First-principles data

At the r2SCAN level, BaSrIn2Sn2 (P63/mmc) shows a reflectance (λ = 450 nm) of 49 %, a reflectance (λ = 550 nm) of 49 %, a reflectance (λ = 633 nm) of 48 % and a reflectance (λ = 650 nm) of 48 %. According to r2SCAN, Co2Rh2IrPt2 (C2/m) has a relative change in magnetic moment per unit volumetric strain, (dM/M)/(dV/V) of 1.81 and a modulus of hydrostatic compression of 246 GPa. According to r2SCAN, K3LiPb3O8 (R-3m) has a K 3p PDOS per atom integrated over occupied states of 6.0, an occupied K 3p band center relative to the valence band maximum of -12.16 eV, a Pb 6s PDOS per atom integrated over occupied states of 1.0, an occupied Pb 6s band center relative to the valence band maximum of -6.54 eV, a Pb 6p PDOS per atom integrated over occupied states of 0.9 and an occupied Pb 6p band center relative to the valence band maximum of -2.84 eV. According to r2SCAN, Na4SnGe2S6 (C2) has a me* of 0.73 m_0.